Crystal  Space group  Theory  Remark  Result
CrNi  Pm-3m  r2SCAN-L  -  cell volume 24.42 Å³; number of formula units Z 1
MgPt4Cd2Zn  P4/mmm  DFT-r2SCAN  -  cell volume 126.7 Å³; number of atoms in the cell 8
α-cristobalite O2Si  -  PBE+D3(BJ)  -  cell volume (12 atoms) 162.4 Å³; volume per atom 13.53 Å³
AsNa2SbZn2  P-4m2  DFT-r2SCAN  -  cell volume 135.5 Å³; number of formula units Z 1; volume per atom 22.58 Å³
AlInTe3  R3m  PET-OMat-S+D3(BJ) (machine-learned potential)  -  cell volume (hexagonal axes, 15 atoms) 460.3 Å³
Au7PtTi  Imm2  DFT-PBEsol  -  cell volume 299.3 Å³; number of formula units Z 2
ordered Ta0.75Nb0.25C  Pm-3m  DFT-PBEsol  -  cell volume (8 atoms) 87.65 Å³; volume per atom 10.96 Å³
demicheleite-(I) (BiSI)  Pnma  DFT-HSE06  it relaxed far from the starting structure  cell volume 405.4 Å³; number of formula units Z 4; volume per atom 33.78 Å³
As4BGa3  P3m1  GFN1-xTB (tight binding)  -  cell volume (Z = 1) 169.6 Å³; volume per atom 21.20 Å³
Zn2Ru2O5  Cmc21  DFT-r2SCAN  -  cell volume (36 atoms) 389.2 Å³; volume per atom 10.81 Å³
NbRuSi2  Immm  DFT-r2SCAN  -  cell volume (48 atoms) 687.4 Å³
CaO3Pt  P6_322  DFT-HSE06  -  cell volume (Z = 2) 137.6 Å³
AlI3P3Pt4Tl  P3m1  PET-OMAD-S (machine-learned potential)  -  cell volume 254.6 Å³; number of atoms in the cell 12
CsHf2N3  P-3m1  r2SCAN+rVV10  -  cell volume 90.60 Å³; number of atoms in the cell 6
Mo6N  P-31m  optB88-vdW  -  cell volume 101.4 Å³; number of atoms in the cell 7
AgLuMo2O8  P-3m1  DFT-r2SCAN  -  cell volume (Z = 1) 196.7 Å³